Calculated properties

Co1 Fe14 Mn1 (Cmmm) (+0.5% [100] uniaxial strain) was studied in PET-OMat-S (machine-learned potential), where its mean atomic volume equals 11.4 Å^3/atom.

Within WC, Cl6 Cs2 Fe1 Li1 (Fm-3m) (remark: not the ground state) is found to have a largest on-site spin moment of 3.898 Bohr magnetons.